crystal & symmetry & theory & shear modulus of elasticity [GPa] & tensile modulus [GPa] & transverse contraction ratio & mass density [g/cm³] & B [GPa] & universal anisotropy factor A_U \\
\hline
hexagonal Mg₂RhGa₃ & P6₃/mmc, #194 & r²SCAN & 43.7 & 114 & 0.31 & 6.10 & 98.7 & 0.13 \\
orthorhombic Zr₃O₃N₂ & Cmcm, #63 & r²SCAN & 74.3 & 196 & 0.32 & 5.06 & 183 & 1.1 \\